Simulation summary

According to DFT (r2SCAN), wurtz-stannite Li₂CdSiS₄ has a volume of the conventional unit cell of 330.1 Å³ and a number of formula units Z of 2.
At the rigid-ion Morse (force field) level, Sn₂SiGeO₈ [Immm, No. 71] shows a volume of the conventional unit cell of 248.7 Å³, a number of formula units Z of 2 and a volume per atom of 10.36 Å³.